## TaW2Ga (P4/mmm), on the lattice of TaV2Ga
r2SCAN+rVV10 results
density of states within about 0.2 eV of the Fermi level: 0.619 states/eV per atom
mean Fermi velocity: 4.104 10⁵ m/s

## Nb3Al4 (Immm)
SCAN results
density of states within about 0.2 eV of the Fermi level: 0.502 states/eV per atom

## ordered Zr0.75Ti0.25Rh (P4/mmm), (110) surface, 11.0 Å film
r2SCAN results
density of states within about 0.2 eV of the Fermi level: 0.816 states/eV per atom

## ZnLa3O (Pm-3m)
PBEsol results
remark: doubtful
density of states within about 0.2 eV of the Fermi level: 0.638 states/eV per atom

## SrZnGa2 (Cmcm)
mBEEF results
density of states within about 0.2 eV of the Fermi level: 0.321 states/eV per atom

## Hf2Ni2Zn3 (C2/m)
LDA results
density of states within about 0.2 eV of the Fermi level: 0.573 states/eV per atom

## Ti2C (Cmcm), on the lattice of Ti2O
OFR2 results
density of states within about 0.2 eV of the Fermi level: 0.585 states/eV per atom

## CaNi2InZn2 (P-3m1), on the lattice of CaNi2AgZn2
PBEsol results
density of states within about 0.2 eV of the Fermi level: 0.402 states/eV per atom

## TiCu5 (F-43m), +1.5% uniaxial strain along [110], other dimensions held
HISS results
density of states within about 0.2 eV of the Fermi level: 0.453 states/eV per atom
energy relative to the unstrained cell: 2.004 meV/atom
uniaxial stress, positive in tension: 3.282 GPa

## In2B2NAs3 (Amm2), at 9 GPa
BLYP results
density of states within about 0.2 eV of the Fermi level: 0.399 states/eV per atom

## RuNiSi (P4/nmm)
PBEsol results
density of states within about 0.2 eV of the Fermi level: 1.114 states/eV per atom
spin polarisation near the Fermi level: -22.42 %
largest spin moment on one atom: 0.552 μB

## WN (P-62m), on the lattice of TaN
PBEsol results
density of states within about 0.2 eV of the Fermi level: 0.943 states/eV per atom
Drude plasma energy (mean over directions): 5.037 eV
Drude plasma energy (in the basal plane): 5.148 eV
Drude plasma energy (along c): 4.808 eV
resistivity times mean free path, ρλ (mean over directions): 7.713 10⁻¹⁶ Ω m²
resistivity times mean free path, ρλ (in the basal plane): 8.023 10⁻¹⁶ Ω m²

## YSc2Te3 (P-3m1)
r2SCAN results
density of states within about 0.2 eV of the Fermi level: 0.687 states/eV per atom

## PtIn2 (Fm-3m), +2.4% biaxial strain in the (111) plane
LDA results
density of states within about 0.2 eV of the Fermi level: 0.378 states/eV per atom
mean Fermi velocity: 11.32 10⁵ m/s
mean in-plane stress, positive in tension: 3.515 GPa

## FeNi6 (R-3), (10-11) surface, 4.1 Å film
r2SCAN+SOC results
density of states within about 0.2 eV of the Fermi level: 0.796 states/eV per atom
largest spin moment on one atom: 3.105 μB
largest orbital moment on one atom, in size: 0.054 μB

## ScAlSi2 (P-3m1), on the lattice of LaAlSi2
HISS results
remark: doubtful
density of states within about 0.2 eV of the Fermi level: 0.193 states/eV per atom